Simulation summary

## Fe2InPb (Imm2)
optB88-vdW results
net magnetic moment μ: 1.00 μB per atom

## In2SnSe4 (P-3m1)
r²SCAN results
net magnetic moment μ: 0.00 μB per atom

## hexagonal perovskite CoRbCl<sub>3</sub> (P6<sub>3</sub>/mmc), (11-20) surface, 10.4 Å thick film
r²SCAN+rVV10 results
net magnetic moment μ: 0.60 μB per atom

## CrCuO<sub>2</sub> (P6<sub>3</sub>/mmc), ↑↑↓↓
DD-PBE0 results
net magnetic moment μ: 0.00 μB per atom

## Cr<sub>2</sub>CdYO<sub>8</sub> (I-4m2)
r²SCAN+U results
net magnetic moment μ: 0.08 μB per atom

## NbBa<sub>2</sub>O<sub>4</sub> (I4/mmm)
r²SCAN results
net magnetic moment μ: 0.00 μB per atom

## BiPb<sub>7</sub>Te<sub>8</sub> (Fm-3m)
r²SCAN results
net magnetic moment μ: 0.00 μB per atom

## Fe<sub>4</sub>La<sub>2</sub>SrBa<sub>5</sub>O<sub>15</sub> (Cc)
r²SCAN+U results
net magnetic moment μ: 0.37 μB per atom

## zinc-blende ZnS
HSEsol results
net magnetic moment μ: 0.00 μB per atom

## CrTiGe (I4/mmm)
r²SCAN results
net magnetic moment μ: 0.00 μB per atom

## In<sub>3</sub>Zr (I4/mmm)
r²SCAN results
net magnetic moment μ: 0.00 μB per atom

## NiCs<sub>4</sub>As<sub>2</sub> (R-3m)
r²SCAN+rVV10 results
net magnetic moment μ: 0.00 μB per atom

## MnTa<sub>2</sub>S<sub>2</sub>Se<sub>4</sub> (P3m1), ferromagnetic order
MS-B86bl results
net magnetic moment μ: 0.40 μB per atom

## AlCo<sub>2</sub>FeC (P4/mmm)
r²SCAN results
net magnetic moment μ: 0.00 μB per atom

## V6Ru5Pt (Cmmm)
r²SCAN results
net magnetic moment μ: 0.57 μB per atom

## Ru<sub>2</sub>VY (Fm-3m)
r²SCAN results
net magnetic moment μ: 0.00 μB per atom

## CoBi2O6 (P-31m), +1.6% uniaxial strain along [0001]
PBEsol+SOC results
net magnetic moment μ: 0.35 μB per atom

## C<sub>4</sub>H<sub>16</sub>Mn<sub>2</sub>N<sub>2</sub>O<sub>14</sub>P<sub>2</sub> (P2<sub>1</sub>/c)
r²SCAN+U+rVV10 results
net magnetic moment μ: 0.00 μB per atom

## Pd2VSe4 (C2/m)
r²SCAN results
net magnetic moment μ: 0.00 μB per atom

## In2Ga3N5 (P21)
r²SCAN results
net magnetic moment μ: 0.00 μB per atom

## ScSrGe (P4/nmm)
r²SCAN results
net magnetic moment μ: 0.33 μB per atom

## GaAlMn<sub>2</sub>LaSi (P4mm)
MS-PBEl results
remark: doubtful: it relaxed to a cell whose proportions differ from the given one's by over 8%
net magnetic moment μ: 0.93 μB per atom

## RhCo<sub>8</sub> (I4/mmm)
r²SCAN results
net magnetic moment μ: 1.77 μB per atom

## ZnPtSc<sub>3</sub> (Cmcm)
r²SCAN results
net magnetic moment μ: 0.00 μB per atom

## Fe3H (I4/mmm)
r²SCAN results
net magnetic moment μ: 1.96 μB per atom

## GaNiCoNb (F-43m)
r²SCAN results
net magnetic moment μ: 0.00 μB per atom

## Cu<sub>2</sub>TiO<sub>6</sub>Se (P-1)
r²SCAN+rVV10 results
remark: the magnetic order is undecided
net magnetic moment μ: 0.20 μB per atom

## AlZnGdGe<sub>2</sub> (P3m1)
GGA-PBEsol results
remark: the magnetic order is undecided
net magnetic moment μ: 1.40 μB per atom

## Au<sub>2</sub>SbSe<sub>3</sub> (Cm)
r²SCAN+rVV10 results
net magnetic moment μ: 0.00 μB per atom

## TaZrC<sub>2</sub> (R-3m)
r²SCAN results
net magnetic moment μ: 0.00 μB per atom

## Ti12GaSn3 (Pmmm)
r²SCAN results
net magnetic moment μ: 0.18 μB per atom

## Ga<sub>3</sub>OsY<sub>2</sub> (Cm)
r²SCAN results
net magnetic moment μ: 0.00 μB per atom